compound  space group  system  method  remark  result
CMnY  Pnma, no. 62  double counting: fixed, bands: pbesol, kelvin: 600  PBEsol+DMFT at 600 K with a fixed double counting  -  minimum of the magnetic-ion character at the VBM and at the CBM (DMFT, 0 if gapless or if the gap is set by a wide band) 0.00 %
BeH5Na3  I4/mcm, no. 140  -  r2SCAN+rVV10  -  crystal density 1.43 g/cc; decomposition energy ΔEd (compound minus competing phases) 6 meV/atom; cohesive energy 2.42 eV atom⁻¹
CH3SiNO  Pnma, no. 62  in the CH3GeNO lattice  r2SCAN+rVV10  -  CBM effective mass 1.01 mₑ
As2Bi4Se3  P-3m1, no. 164  -  G₀W₀@r2SCAN  -  computed Eg (G0W0) 0.59 eV
Bi4Au2O9  P-421c  -  r2SCAN  -  net magnetization 0.00 μ_B/atom
B2CoFe2  Immm, no. 71  -  r2SCAN  -  slope of ln(magnetic moment) vs. ln(volume) 1.17; B 239 GPa
BNi3Si  C2/m, no. 12  -  r2SCAN  -  bare conduction-electron plasma energy Ep 3.29 eV; lowest bare plasma energy over all polarisations 2.52 eV; ħω of the lowest plasmon 21.74 eV; solar absorptance of an opaque sample 45 %; VLT (10 nm film) 25 %; hyperbolic bandwidth 0.00 eV
monolayer MoTe2 on Ag(111)  -  -  r2SCAN+rVV10  -  unrelaxed work of adhesion 0.785 J m-2; sheet-to-surface distance 2.81 Å; work function Φ of the contact 4.30 eV
Co2NZr6  P21/c, no. 14  -  r2SCAN  -  electron occupation of the 4d subshell per zirconium atom 3.0; centroid of the occupied Zr 4d PDOS (EF = 0) -1.90 eV; electron occupation of the 3d subshell per cobalt atom 7.9; centroid of the occupied Co 3d PDOS (EF = 0) -2.02 eV; electron occupation of the 2p subshell per nitrogen atom 4.1; centroid of the occupied N 2p PDOS (EF = 0) -4.83 eV
B2EuH8  Fdd2, no. 43  -  r2SCAN  -  V/N 10.5 Å³/atom
Fe2Ga5Hf4  P2/m, no. 10  -  r2SCAN  -  magnetisation μ0M 0.10 T; spin polarization of the density of states at the Fermi level 2 %
B3Ca5FO9  Cm, no. 8  silicon atom occupying a boron lattice site, 4b site (0.42, 0.3, 0.05)  r2SCAN with HSE06 band edges  -  zero-phonon line energy E_ZPL for capture of a hole by the defect with charge -1 4.37 eV; relaxation energy for hole capture in charge state -1 1.62 eV; average phonon energy for hole capture in charge state -1 74 meV; classical energy barrier for hole capture by multiphonon emission at charge -1 1.17 eV; emission peak energy for radiative hole capture in charge state -1 2.75 eV; luminescence band width at 300 K for capture of a hole by the defect with charge -1 0.86 eV
Ga2MnS3Se  P1, no. 1  -  r2SCAN  -  barycentre of the filled part of the Se 4p band referenced to the valence band edge Ev -2.21 eV; electron occupation of the 3p subshell per sulfur atom 4.7; barycentre of the filled part of the S 3p band referenced to the valence band edge Ev -2.65 eV
SnGe3Si6  Imm2  -  LDA  -  lowest zone-centre optic mode frequency (negative when imaginary) 58.91 1/cm
C8H7BrO2Ru  P-1  -  r2SCAN+rVV10  -  density-of-states mass of conduction electrons 6.0 mₑ; effective conduction band density of states (300 K) 3.7e+20 cm^-3; E_CB2 − E_CB1 0.01 eV; hole effective mass 16 mₑ; density-of-states mass md* for holes 11 mₑ; valence band effective density of states Nv at 300 K 9.1e+20 cm^-3
AlCrF8Na2  Cmmm, no. 65  -  HSE06  -  maximum absolute local magnetic moment on Cr (atomic-sphere integration) 2.39 Bohr magnetons
Co2GaTi2  P4/mbm, no. 127  -  r2SCAN  -  σ_abs/V for a small spherical nanoparticle in water at λ = 400–700 nm 10 μm²/μm³; σ_abs/V for a small spherical nanoparticle in water at λ = 700–1350 nm 4.2 μm²/μm³
K3NpPb2Te6  C2/m, no. 12  -  HSE06  -  computed energy band gap 0.00 eV
Fe4Pd4Pt  I4/mmm  -  r2SCAN  -  absolute local spin moment on Fe including SOC 3.30 Bohr magnetons; absolute local spin moment on Pd including SOC 0.38 Bohr magnetons; absolute local spin moment on Pt including SOC 0.44 Bohr magnetons; net spin moment with SOC 14.69 μB per formula unit
Cu4HfSn  F-43m, no. 216  -  r2SCAN  -  bare conduction-electron plasma energy Ep 3.96 eV; ħω of the lowest plasmon 15.18 eV; quasi-static Q_LSPR (−ε1/ε2) at 633 nm 0.59; solar absorptance of an opaque sample 33 %; VLT (10 nm film) 16 %; average interband contribution to Im(ε) in the 800–2500 nm range 50
O6SrTeV  P-31c, no. 163  temperature: 600 K  r2SCAN  -  median phonon MFP for thermal transport 8.5 nm; v_median of heat-carrying phonons 3.0 km s⁻¹; median relaxation time of heat-carrying phonons 3.0 ps
LiMgSeI  R3m  -  r2SCAN+rVV10  -  energy above the convex hull 62 meV/atom; cohesive energy 3.26 eV atom⁻¹; crystal density 3.46 g/cc; SOC-corrected formation energy -1.349 eV atom⁻¹
Fe4ScZr  F-43m, no. 216  -  r2SCAN  -  plasma frequency 3.11 eV; rms Fermi velocity ⟨v_F²⟩^(1/2) 3.89 ×10⁵ m/s; resistivity–mean free path product (ρλ) 22.7 ×10⁻¹⁶ Ω m²; transport spin polarization Pt 44 %
O2Zn  Pa-3, no. 205  biaxially strained by -4.5% in the (001) plane  SevenNet-l3i5 (machine-learned potential)  -  E_strained − E_unstrained 30.08 meV/atom; mean in-plane normal stress in the tension-positive convention -11.32 GPa
MgZnSe (Mg fraction 0.896)  P63mc, no. 186  disordered solid solution  r2SCAN+rVV10  -  V/N 25.7 Å³/atom
H2PaSb  R-3m, no. 166  -  r2SCAN shifted to the HSE06 gap with spin–orbit coupling  -  computed excess of the optical onset over the energy gap 0.12 eV; direct-transition absorption onset at α = 10 × 10⁴ cm⁻¹ 0.67 eV; direct contribution to the absorption coefficient at 589 nm 63 per μm; limiting efficiency of a 0.5-micrometre-thick solar cell based on the direct absorption spectrum 3.9 %
β-Al0.75In0.25GaO3/β-Al0.25Ga1.75O3 on β-Al0.75In0.25GaO3(−201)  -  -  a dielectric-dependent hybrid with spin–orbit coupling  -  band offset CBM(β-Al0.25Ga1.75O3) − CBM(β-Al0.75In0.25GaO3) -0.375 eV; computed band gap of β-Al0.75In0.25GaO3 5.516 eV; computed band gap of β-Al0.25Ga1.75O3 5.228 eV
BaTe2  I4/mcm  (110) surface, ending in half a plane of Te over Te, from the bulk band edges  HSE06  -  VBM depth below vacuum 4.85 eV
zincochromite (Cr2O4Zn)  -  -  r2SCAN+U and HSE06  -  optical permittivity ε_opt 4.38; ε_ion 4.82; index of refraction 2.09; birefringence 0.000; sub-gap reflectivity R 0.125; αe 9.14 Å³ per formula unit
Ba3O2P2S6  P-3m1, no. 164  -  PBEsol  -  lowest zone-centre optic mode frequency (negative when imaginary) -37.62 1/cm; average high-frequency dielectric constant 4.680; n_avg (long-wavelength limit, mean over directions) 2.163
Al2Y  I4/mmm, no. 139  in the Mg2Y lattice  PBEsol  -  density of states within about 0.2 eV of the Fermi energy 0.909 states/eV per atom; average vF 4.901 10⁵ m/s
ClErMoO4  C2/m, no. 12  fluorine atom occupying an oxygen lattice site, Wyckoff 8j, x = 0.2, y = 0.31, z = 0.15  r2SCAN with HSE06 band edges  4f levels left out  transition level ε(1+/0) measured from the VBM 2.64 eV; transition level ε(1+/0) measured down from the CBM 1.12 eV